r²SCAN with hybrid band edges gives an amorphous Sc2Zr2O7/4H-SiC stack (remark: a learned potential made the glass) a valence band discontinuity (barrier for holes from 4H-SiC into Sc2Zr2O7) of 2.08 eV.
r²SCAN with HSE06 band edges gives the PtGa2/Ge(111) interface (remark: this method failed its lab check) an electron barrier height of 0.56 eV and a hole barrier height of 0.10 eV.
DFT (r2SCAN) gives La2AuZn in Pmma a real part of the dielectric function at 633 nm of -4.9 and a dielectric loss factor ε″ at 633 nm wavelength of 20.
r²SCAN shifted to the HSE06 gap predicts that orthorhombic MgB12C2 has a n_∞ of 2.71, a clamped-ion dielectric permittivity ε(∞) of 7.36, a real part of the complex refractive index at 589 nm of 2.82, a long-wavelength refractive-index anisotropy of 0.069, a birefringence Δn at 589 nm of 0.085 and a ν_d of 22.